Calculated properties

Q: What does r²SCAN give for Sc2CoRhGa4 (space group #38)?
A: The energy above hull is 41 meV/atom, the cohesive energy is 4.35 eV/atom, the states at Fermi level is 0.56 per eV per atom, the unenhanced Sommerfeld coefficient is 10.64 mJ/(mol K²) and the density is 6.90 g/cm³.

Task: estimate the PBEsol+DMFT result for La2Ni4RhB4 (space group Fmmm).
Answer: electronic heat capacity coefficient γ 16.66 mJ/(mol K²)

Q: What does r2SCAN, harmonic give for In3Zr4SnTe4 (space group #111)?
A: The ratio of the lowest phonon gap's upper edge to its lower (1 if there is no gap) by r2SCAN is 1, the zero-point energy by r2SCAN is 24.0 meV per atom and the vibrational entropy at 298 K by r2SCAN is 463 J/(mol K).

Task: estimate the r²SCAN result for La8AgAl2 (space group #71).
Answer: energy above hull 83 meV/atom, cohesive energy 3.93 eV/atom, states at Fermi level 1.17 per eV per atom, unenhanced Sommerfeld coefficient 30.4 mJ/(mol K²) and density 6.13 g/cm³